First-principles data

When ordered WSe$_{0.5}$Te$_{1.5}$ in P$\bar{6}$m2 is calculated with r²SCAN+rVV10, the theoretical maximum gap around the Fermi energy is 0.342 eV and the theoretical electronic gap between occupied and empty levels is 0.342 eV. We ran r²SCAN+rVV10 on Na$_{3}$CrPu$_{2}$Te$_{6}$ (sodium chromium plutonium telluride) in C2/m and found that its magnetic moment per atom is 1.1 μB/atom.